DFT results

formula & symmetry & method & result \\
\hline
MnFeRhGa & P$\bar{4}$m2, no. 115 & r²SCAN & volume of the conventional unit cell 106.2 Å³; number of formula units Z 2 \\
Nb$_{2}$CuRh & C2/m, no. 12 & vdW-DF3-opt2 & volume of the conventional unit cell (24 atoms) 362.4 Å³; volume per atom 15.10 Å³ \\
As$_{2}$SeOBr$_{2}$ & Pm, no. 6 & rev-vdW-DF2 & volume of the conventional unit cell (6 atoms) 145.0 Å³; volume per atom 24.17 Å³ \\
GeSn$_{5}$N$_{8}$ & I$\bar{4}$, no. 82 & PET-MAD-S 1.6 (machine-learned potential) & volume of the conventional unit cell 402.1 Å³; number of formula units Z 2; volume per atom 14.36 Å³ \\
Ba$_{4}$As$_{9}$P$_{3}$ & P1, no. 1 & GGA-PBEsol & volume of the conventional unit cell (16 atoms) 427.8 Å³ \\
Ba4MnO5 & Pmmn & r²SCAN & volume of the conventional unit cell (20 atoms) 383.4 Å³ \\
Cd2Hg2SeTe3 & Ima2 & r²SCAN & volume of the conventional unit cell 1084 Å³; number of formula units Z 4; volume per atom 33.89 Å³ \\
BaNi$_{3}$ & P6$_{3}$/mmc, no. 194 & r²SCAN & volume of the conventional unit cell 153.5 Å³; number of atoms in the cell 8 \\
KIBr2Cl2 & P21/m & r2SCAN+rVV10 & volume of the conventional unit cell (Z = 2) 414.4 Å³ \\
Rb$_{2}$NaInI$_{2}$Cl$_{2}$ & P2/m, no. 10 & LDA & volume of the conventional unit cell 280.7 Å³; number of formula units Z 1 \\
K$_{2}$SeBr$_{6}$ (potassium hexabromoselenate(IV)) & Fm$\bar{3}$m, no. 225 & GGA-PBEsol & volume of the conventional unit cell (Z = 4) 1109 Å³ \\
LaZrNO$_{2}$ & I2$_{1}$2$_{1}$2$_{1}$, no. 24 & GGA-PBEsol & volume of the conventional unit cell (20 atoms) 277.9 Å³; volume per atom 13.90 Å³ \\